First-principles data

r²SCAN predicts that tetragonal Ni2PrSi2 [I4/mmm] (remark: metallic, and in good metals electrons carry most of the heat) has a Pugh ratio (K/G) of 1.80, a speed of longitudinal sound waves of 5.91 km s⁻¹, a transverse acoustic velocity of 3.34 km s⁻¹, an average speed of sound of 3.72 km s⁻¹, a Θ_D of 441 K and a κ_L,min of 1.1 W/m-K.
r2SCAN+rVV10 gives rhombohedral Ba3La3Te8Y [R-3m] an ε′(633 nm) of 5.3 and an optical dielectric constant (imaginary part, 633 nm) of 0.72.
r2SCAN + SOC predicts that electron carriers in hexagonal CuPSr [P63/mmc] (remark: The undoped crystal's own electrons and holes change the coefficient by 10 μV/K or more up to 10²⁰ per cm³ at 300 K, up to 10²⁰ at 600 K and up to 10²¹ at 900 K, and the second set's often at heavier doping and lower temperature too. Those values, of which some even have their sign reversed, hang on the overlap, and on giving electrons and holes the same relaxation time. r2SCAN can close a real gap. HSE06 gives these bands a gap of 0.35 eV) has a Seebeck coefficient at 900 K and a carrier concentration of 1e+18 cm⁻³ of 16 uV/K, a Seebeck coefficient at 900 K and a carrier concentration of 1e+19 cm⁻³ of 13 uV/K, a Seebeck coefficient at 900 K and a carrier concentration of 1e+20 cm⁻³ of -17 uV/K and a Seebeck coefficient at 900 K and a carrier concentration of 1e+21 cm⁻³ of -105 uV/K.
r2SCAN+U predicts that Sr2Co(PO4)2 [P21/c] has an opposite-spin valence band edge below the VBM of 0.02 eV and a width of the fully spin-polarized energy window above the CBM of 0.01 eV.
diffusion Monte Carlo on cohesion (with LDA's fixed nodes) predicts that wurtzite-derived Mg2N3P has a diffusion Monte Carlo cohesive energy of 4.61 eV per atom.
r2SCAN+rVV10 with HSE06 band edges predicts that tetragonal MgSiAs2(001) with a cubic Nb3Ge(100) overlayer (remark: this method failed a lab check: a barrier's change between two metals on one substrate) has a Schottky barrier Φ_n of 0.55 eV and a Schottky barrier Φ_p of 1.20 eV.
r²SCAN gives trigonal HfO6SbY [P-31c] a phonon cut-off frequency ν_max of 700 1/cm, an ω_LO,max at Γ of 700 1/cm, a mean phonon frequency of 363 1/cm, a first-moment Debye temperature of 696 K, a largest frequency gap in the phonon band structure of 38 1/cm and a ZPE of 67.4 meV/atom.
r²SCAN predicts that trigonal NO2Zr8 [P-3m1] has a G-modulus of 39.5 GPa, a Young's modulus (Y) of 107 GPa, a transverse contraction ratio of 0.36, a mass per unit volume of 6.31 g/cc, a bulk modulus (K) of 124 GPa and an A_U of 1.9.